Calculated properties

With HSEsol, we obtain for hexagonal yttrium zinc aluminum silicide (Y$_3$ZnAl$_3$Si$_2$) (P$\bar{6}$2m) a cell volume of 172.1 Å³, a number of atoms in the cell of 9 and a volume per atom of 19.13 Å³. Calculations on hexagonal Sc$_3$Sn intermetallic (P6$_3$/mmc) with HSE06 yield a cell volume of 182.8 Å³ and a number of atoms in the cell of 8. Calculations on rhombohedral cadmium mercury zinc sulfide (CdHgZn$_2$S$_4$) (R3m) with LDA yield a cell volume (hexagonal axes) of 516.0 Å³ and a number of atoms in the cell of 24. Calculations on trigonal chromium nitride (Cr$_2$N) (P$\bar{3}$1m) with MACE-MPA-0 (a learned potential that was trained on PBE), at its own relaxed structure and not DFT's yield a cell volume of 84.15 Å³ and a number of atoms in the cell of 9. With B3LYP, we obtain for rock-salt RbI a cell volume of 434.6 Å³ and a number of formula units Z of 4. Calculations on orthorhombic V$_3$Al intermetallic (Cmcm) with PET-OMAD-S (machine-learned potential) yield a cell volume (16 atoms) of 215.5 Å³. With rVV10, we obtain for alpha-Bi$_2$SeO$_5$ (Aem2) a cell volume (64 atoms) of 1051 Å³. With SevenNet-l3i5 (machine-learned potential), we obtain for body-centered cubic Pt a cell volume of 31.88 Å³ and a number of atoms in the cell of 2. With PBEsol, we obtain for trigonal BeSrPH (P3m1) a cell volume (4 atoms) of 58.86 Å³. With MACE-MPA-0+D3(BJ) (machine-learned potential), we obtain for GaAlO3 (R-3c) a cell volume (hexagonal axes) of 278.6 Å³ and a number of formula units Z of 6. Calculations on orthorhombic hafnium titanium nitride (HfTiN) (Cmmm) with PBE yield a cell volume of 167.4 Å³ and a number of atoms in the cell of 12. With r2SCAN, we obtain for monoclinic nickel thorium telluride (NiTh$_2$Te$_6$) (Pm) a cell volume of 279.8 Å³, a number of atoms in the cell of 9 and a volume per atom of 31.09 Å³. Calculations on tetragonal BeZrIrAl intermetallic (P4$_2$/mmc) with r2SCAN yield a cell volume of 121.4 Å³ and a number of atoms in the cell of 8. Calculations on Y2GeBrCl (C2/m) with r2SCAN+D3(BJ) yield a cell volume of 553.2 Å³ and a number of formula units Z of 4. Calculations on monoclinic calcium manganese oxide (Ca$_2$Mn$_3$O$_8$) (C2/m) with HSE06 yield a cell volume (Z = 2) of 296.9 Å³. Calculations on trigonal calcium lanthanum magnesium germanide (CaLaMg$_2$Ge$_2$) (P$\bar{3}$m1) with r2SCAN yield a cell volume (Z = 1) of 142.5 Å³.